Computed values

SrPtZn2Sn (space group Imm2) was studied in r²SCAN, where its ΔE_hull equals 79 meV per atom, its cohesive energy equals 3.30 eV atom⁻¹, its electronic DOS g(EF) equals 0.48 per eV per atom, its unrenormalized Sommerfeld coefficient γ0 equals 5.70 mJ/(mol K²), its volumetric mass density equals 8.09 g/cm³ and its formation enthalpy with spin-orbit coupling equals -0.553 eV atom⁻¹.
Within PBEsol+DMFT, gamma'-MoC (space group P63/mmc) is found to have a Sommerfeld coefficient γ of 1.518 mJ/(mol K²). Measurements on MoC (phase not stated) find a Sommerfeld coefficient of 4.4 mJ/(mol K²) (nearly stoichiometric, composition closest to 1:1).
PuPtPb2O6 (space group C2/m, No. 12) was studied in r2SCAN+U, where its ΔE_hull equals 149 meV per atom, its electronic DOS g(EF) equals 0.11 per eV per atom, its unrenormalized Sommerfeld coefficient γ0 equals 2.6 mJ/(mol K²), its volumetric mass density equals 10.16 g/cm³ and its DOS at EF with SOC equals 0.18 per eV per atom.
Within PBEsol+DMFT, PtCo (space group P4/nmm, No. 129) is found to have a Sommerfeld coefficient γ of 55.50 mJ/(mol K²).
Within r²SCAN, BiTi3 (space group Pm-3n, No. 223) is found to have a ΔE_hull of 2 meV per atom, a cohesive energy of 4.27 eV atom⁻¹, an electronic DOS g(EF) of 0.52 per eV per atom, an unrenormalized Sommerfeld coefficient γ0 of 4.96 mJ/(mol K²), a volumetric mass density of 7.81 g/cm³ and a formation enthalpy with spin-orbit coupling of -0.151 eV atom⁻¹.
Ir8Eu4As7 (space group P2_1/m, No. 11) was studied in r²SCAN, where its ΔE_hull equals 0.0 meV per atom, its cohesive energy equals 5.30 eV atom⁻¹, its electronic DOS g(EF) equals 0.60 per eV per atom, its unrenormalized Sommerfeld coefficient γ0 equals 27.0 mJ/(mol K²), its volumetric mass density equals 12.26 g/cm³ and its formation enthalpy with spin-orbit coupling equals -0.774 eV atom⁻¹.
Within r²SCAN, Ni2FeCr (space group P4/mmm, No. 123) is found to have a ΔE_hull of 61 meV per atom, a cohesive energy of 4.39 eV atom⁻¹, an electronic DOS g(EF) of 0.58 per eV per atom, an unrenormalized Sommerfeld coefficient γ0 of 5.48 mJ/(mol K²) and a volumetric mass density of 8.21 g/cm³.
ScHfZnAl (space group P4mm) was studied in r²SCAN, where its ΔE_hull equals 74 meV per atom, its cohesive energy equals 4.23 eV atom⁻¹, its electronic DOS g(EF) equals 0.35 per eV per atom, its unrenormalized Sommerfeld coefficient γ0 equals 3.32 mJ/(mol K²), its volumetric mass density equals 7.14 g/cm³ and its formation enthalpy with spin-orbit coupling equals -0.368 eV atom⁻¹.
Within r²SCAN, CuNi3 (space group Cmmm, No. 65) is found to have a ΔE_hull of 97 meV per atom, a cohesive energy of 4.37 eV atom⁻¹, an electronic DOS g(EF) of 0.97 per eV per atom, an unrenormalized Sommerfeld coefficient γ0 of 9.12 mJ/(mol K²) and a volumetric mass density of 9.21 g/cm³.
CrMnK3O8 (space group R3m, No. 160) was studied in r²SCAN, where its constant-volume heat capacity (Cv, 50 K) equals 84 J/(mol K), its constant-volume heat capacity (Cv, 100 K) equals 150 J/(mol K), its constant-volume heat capacity (Cv, 200 K) equals 212 J/(mol K), its constant-volume heat capacity (Cv, 298 K) equals 247 J/(mol K), its constant-volume heat capacity (Cv, 600 K) equals 295 J/(mol K) and its constant-volume heat capacity (Cv, 1000 K) equals 312 J/(mol K).
Within r²SCAN, YZnSn (space group P63/mmc) is found to have a ΔE_hull of 0.0 meV per atom, a cohesive energy of 3.64 eV atom⁻¹, an electronic DOS g(EF) of 0.15 per eV per atom, an unrenormalized Sommerfeld coefficient γ0 of 1.08 mJ/(mol K²), a volumetric mass density of 6.53 g/cm³ and a formation enthalpy with spin-orbit coupling of -0.687 eV atom⁻¹.
Within PBEsol+DMFT, Sn2Rh3Ba (space group P6/mmm, No. 191) is found to have a Sommerfeld coefficient γ of 5.514 mJ/(mol K²).
AgPt4 (space group R-3m, No. 166) was studied in r²SCAN, where its ΔE_hull equals 24 meV per atom, its cohesive energy equals 5.13 eV atom⁻¹, its electronic DOS g(EF) equals 1.24 per eV per atom, its unrenormalized Sommerfeld coefficient γ0 equals 14.60 mJ/(mol K²), its volumetric mass density equals 18.94 g/cm³ and its formation enthalpy with spin-orbit coupling equals -0.010 eV atom⁻¹.
Within r²SCAN, MgCaBa2 (space group P4mm, No. 99) is found to have a ΔE_hull of 30 meV per atom, a cohesive energy of 1.99 eV atom⁻¹, an electronic DOS g(EF) of 0.73 per eV per atom, an unrenormalized Sommerfeld coefficient γ0 of 6.84 mJ/(mol K²) and a volumetric mass density of 2.89 g/cm³.
Ta2BiS7 (space group P2_1/m, No. 11) was studied in PET-MAD, harmonic, at constant volume, on a structure that the potential relaxed and DFT didn't, where its MLIP harmonic CV(298 K) equals 225 J/(mol K).
Nb2O2F3 (space group C2/c) was studied in r²SCAN, where its phonon entropy Sph(50 K) equals 7.0 J/(mol K), its phonon entropy Sph(100 K) equals 30.8 J/(mol K), its phonon entropy Sph(200 K) equals 89.6 J/(mol K), its phonon entropy Sph(298 K) equals 140.7 J/(mol K), its phonon entropy Sph(600 K) equals 249.2 J/(mol K) and its phonon entropy Sph(1000 K) equals 334.6 J/(mol K).
Within r²SCAN, InPtGe (space group C2/m, No. 12) is found to have a ΔE_hull of 41 meV per atom, a cohesive energy of 4.42 eV atom⁻¹, an electronic DOS g(EF) of 0.32 per eV per atom, an unrenormalized Sommerfeld coefficient γ0 of 2.28 mJ/(mol K²), a volumetric mass density of 11.16 g/cm³ and a formation enthalpy with spin-orbit coupling of -0.417 eV atom⁻¹.
Within r2SCAN+rVV10, Ba2OTe (space group P4/nmm, No. 129) is found to have a constant-volume heat capacity (Cv, 50 K) of 48.4 J/(mol K), a constant-volume heat capacity (Cv, 100 K) of 73.2 J/(mol K), a constant-volume heat capacity (Cv, 200 K) of 90.0 J/(mol K), a constant-volume heat capacity (Cv, 298 K) of 94.8 J/(mol K), a constant-volume heat capacity (Cv, 600 K) of 98.4 J/(mol K) and a constant-volume heat capacity (Cv, 1000 K) of 99.2 J/(mol K).
ZnCaSrP2 (space group Cmc2_1, No. 36) was studied in r²SCAN, where its phonon entropy Sph(50 K) equals 16.0 J/(mol K), its phonon entropy Sph(100 K) equals 53.0 J/(mol K), its phonon entropy Sph(200 K) equals 117.5 J/(mol K), its phonon entropy Sph(298 K) equals 162.0 J/(mol K), its phonon entropy Sph(600 K) equals 246.0 J/(mol K) and its phonon entropy Sph(1000 K) equals 309.0 J/(mol K).
Within r²SCAN, MgGeP2 (space group I-42d) is found to have an αV/3 (300 K) of 4.078 10⁻⁶/K, a mean Gruneisen parameter ⟨γ⟩ (300 K) of 0.535, a Cp at 300 K of 86.80 J/(mol K) and a S at 298.15 K of 100.52 J/(mol K).
Ta7(P2O7)8 (space group P-1) was studied in r²SCAN, where its ΔE_hull equals 43 meV per atom, its cohesive energy equals 5.89 eV atom⁻¹, its electronic DOS g(EF) equals 0.09 per eV per atom, its unrenormalized Sommerfeld coefficient γ0 equals 17.4 mJ/(mol K²), its volumetric mass density equals 4.02 g/cm³ and its formation enthalpy with spin-orbit coupling equals -2.489 eV atom⁻¹.
Within r2SCAN+U, V2GaO4 (space group I4_1/amd, No. 141) is found to have a ΔE_hull of 0.0 meV per atom, an electronic DOS g(EF) of 0.13 per eV per atom, an unrenormalized Sommerfeld coefficient γ0 of 2.17 mJ/(mol K²) and a volumetric mass density of 5.32 g/cm³.
Within r²SCAN, pure NiAl is found to have a volumetric change from elements to compound of -11.2 %, an enthalpy of formation from the elements of -130.6 kJ/mol and an energy above competing phases of -11.0 kJ/mol.
Within PBEsol+DMFT, AuNi6Pt (space group P4/mmm, No. 123) is found to have a Sommerfeld coefficient γ of 101.12 mJ/(mol K²).
Within r²SCAN, Ca2AgRh3O8 (space group R3m) is found to have a constant-volume heat capacity (Cv, 50 K) of 41 J/(mol K), a constant-volume heat capacity (Cv, 100 K) of 102 J/(mol K), a constant-volume heat capacity (Cv, 200 K) of 210 J/(mol K), a constant-volume heat capacity (Cv, 298 K) of 269 J/(mol K), a constant-volume heat capacity (Cv, 600 K) of 326 J/(mol K) and a constant-volume heat capacity (Cv, 1000 K) of 340 J/(mol K).
Within r²SCAN, Pd4SrK (space group F-43m, No. 216) is found to have a ΔE_hull of 0.0 meV per atom, a cohesive energy of 3.58 eV atom⁻¹, an electronic DOS g(EF) of 0.46 per eV per atom, an unrenormalized Sommerfeld coefficient γ0 of 6.48 mJ/(mol K²) and a volumetric mass density of 7.66 g/cm³.
Within r²SCAN, Ga2Zn4Ag (space group P1, No. 1) is found to have a ΔE_hull of 102 meV per atom, a cohesive energy of 1.98 eV atom⁻¹, an electronic DOS g(EF) of 0.26 per eV per atom, an unrenormalized Sommerfeld coefficient γ0 of 4.27 mJ/(mol K²) and a volumetric mass density of 7.19 g/cm³.
Within r²SCAN, Ga2CuY2Ge (space group P-6m2, No. 187) is found to have a ΔE_hull of 24 meV per atom, a cohesive energy of 4.36 eV atom⁻¹, an electronic DOS g(EF) of 0.49 per eV per atom, an unrenormalized Sommerfeld coefficient γ0 of 6.90 mJ/(mol K²) and a volumetric mass density of 6.23 g/cm³.
Be2MgTe2Se (space group P3m1, No. 156) was studied in r2SCAN+rVV10, harmonic, at constant volume, where its r2SCAN harmonic phonon heat capacity at 298 K equals 128.4 J/(mol K).
Within r²SCAN, Sn2In2Ba (space group I4/mmm, No. 139) is found to have a ΔE_hull of 55 meV per atom, a cohesive energy of 3.08 eV atom⁻¹, an electronic DOS g(EF) of 0.41 per eV per atom, an unrenormalized Sommerfeld coefficient γ0 of 4.85 mJ/(mol K²), a volumetric mass density of 6.26 g/cm³ and a formation enthalpy with spin-orbit coupling of -0.412 eV atom⁻¹.
Within PET-OMAD-S (machine-learned potential), GeSi9 (space group Imm2, No. 44) is found to have a lowest optical phonon frequency at Γ (imaginary shown as negative) of 92.65 cm-1, an αV/3 (300 K) of 1.679 10⁻⁶/K, a mean Gruneisen parameter ⟨γ⟩ (300 K) of 0.259, a Cp at 300 K of 203.9 J/(mol K) and a S at 298.15 K of 217.3 J/(mol K).
Within r²SCAN, Lu2OsPd (space group P4/mmm) is found to have a ΔE_hull of 0.0 meV per atom, a cohesive energy of 5.91 eV atom⁻¹, an electronic DOS g(EF) of 0.26 per eV per atom, an unrenormalized Sommerfeld coefficient γ0 of 2.48 mJ/(mol K²), a volumetric mass density of 14.11 g/cm³ and a formation enthalpy with spin-orbit coupling of -0.691 eV atom⁻¹.